Task: estimate the r2SCAN result for orthorhombic ordered Ba0.5Sr0.5NpN3 in I222.
Answer: mass per unit volume 8.43 g cm⁻³, energy relative to competing phases 18 meV/atom and E_coh 5.29 eV per atom

Q: What does r2SCAN+D4 give for rhombohedral SbAsTe2Se in R3m?
A: The mass per unit volume is 6.13 g cm⁻³ and the energy relative to competing phases is 33 meV/atom.

Q: What does LAK give for hexagonal KMgP in P6_3/mmc?
A: The mass per unit volume is 1.92 g cm⁻³.

Q: What does r2SCAN give for cubic Sr2YSbO6 in Fm-3m?
A: The mass per unit volume is 5.58 g cm⁻³, the energy relative to competing phases is 48 meV/atom and the E_coh is 5.63 eV per atom.

Task: estimate the PBE result for Cs2PtBr6 in Fm-3m.
Answer: mass per unit volume 4.62 g cm⁻³, energy relative to competing phases -109 meV/atom and E_coh 2.76 eV per atom

Q: What does r2SCAN give for tetragonal PrNiBC in P4/nmm?
A: The mass per unit volume is 6.90 g cm⁻³, the energy relative to competing phases is 18 meV/atom and the DOS at EF is 0.22 per eV per atom.

Task: estimate the r2SCAN result for cubic NaTl2AlF6 in Fm-3m.
Answer: mass per unit volume 6.63 g cm⁻³, energy relative to competing phases -33 meV/atom and E_coh 4.40 eV per atom

Q: What does r2SCAN give for cubic Ca2AgZn in Fm-3m?
A: The mass per unit volume is 4.25 g cm⁻³, the energy relative to competing phases is 47 meV/atom, the E_coh is 2.37 eV per atom and the DOS at EF is 0.73 per eV per atom.

Q: What does PBE give for tetragonal LiAuI2 in I-42d?
A: The mass per unit volume is 5.58 g cm⁻³, the energy relative to competing phases is 79 meV/atom and the E_coh is 2.40 eV per atom.

Task: estimate the r2SCAN+rVV10 result for tetragonal ScTa2C2N in P4/nmm.
Answer: mass per unit volume 11.11 g cm⁻³, energy relative to competing phases 5 meV/atom, E_coh 8.08 eV per atom and DOS at EF 0.29 per eV per atom

Q: What does r2SCAN give for tetragonal YCo4B4 in P4_2/nmc?
A: The mass per unit volume is 7.06 g cm⁻³ and the DOS at EF is 0.292 per eV per atom.

Q: What does r2SCAN+U give for orthorhombic Li5Ti3O8 in F222?
A: The mass per unit volume is 3.56 g cm⁻³.

Q: What does r2SCAN give for monoclinic HgPtS2 in P2_1/c?
A: The mass per unit volume is 9.03 g cm⁻³, the energy relative to competing phases is 15 meV/atom and the E_coh is 3.39 eV per atom.

Task: estimate the r2SCAN+rVV10 result for orthorhombic LuHO in Pnma.
Answer: mass per unit volume 9.59 g cm⁻³, energy relative to competing phases 51 meV/atom and E_coh 5.72 eV per atom

Q: What does r2SCAN+rVV10 give for CaBeI4 in I41/a?
A: The mass per unit volume is 4.63 g cm⁻³, the energy relative to competing phases is 107 meV/atom and the E_coh is 3.13 eV per atom.

Q: What does r2SCAN give for rhombohedral NaSbBr6 in R-3?
A: The mass per unit volume is 4.01 g cm⁻³, the energy relative to competing phases is 37 meV/atom and the E_coh is 2.23 eV per atom.

Q: What does r2SCAN give for orthorhombic LaRu3Si2 in Cccm?
A: The mass per unit volume is 8.35 g cm⁻³, the energy relative to competing phases is 99 meV/atom, the E_coh is 6.05 eV per atom and the DOS at EF is 0.62 per eV per atom.

Q: What does r2SCAN give for monoclinic MgTaO3(OH) in Pm?
A: The mass per unit volume is 6.43 g cm⁻³ and the E_coh is 5.99 eV per atom.

Q: What does r2SCAN give for orthorhombic K5Mo4Re7O31 in Amm2?
A: The mass per unit volume is 6.82 g cm⁻³, the energy relative to competing phases is 45 meV/atom, the E_coh is 5.53 eV per atom and the DOS at EF is 0.26 per eV per atom.

Task: estimate the r2SCAN result for FeRuO4 in I41md.
Answer: mass per unit volume 5.92 g cm⁻³ and E_coh 5.05 eV per atom

Q: What does r2SCAN give for Nb4WSnC4 in P-6m2?
A: The mass per unit volume is 9.38 g cm⁻³, the energy relative to competing phases is 109 meV/atom, the E_coh is 7.17 eV per atom and the DOS at EF is 0.32 per eV per atom.

Task: estimate the r2SCAN result for orthorhombic ThMnP in Pnma.
Answer: mass per unit volume 8.86 g cm⁻³, energy relative to competing phases 304 meV/atom, E_coh 5.04 eV per atom and DOS at EF 0.48 per eV per atom

Task: estimate the PBEsol result for Hf3H2S2 in R-3m.
Answer: mass per unit volume 10.92 g cm⁻³ and DOS at EF 0.34 per eV per atom

Task: estimate the optB86b-vdW result for arsenopyrite-type RuSbTe in P2_1/c.
Answer: mass per unit volume 8.69 g cm⁻³ and energy relative to competing phases -25 meV/atom
Experimentally, it has a density of 8.87 g/cm³ (arsenopyrite type, 298 K, X-ray density).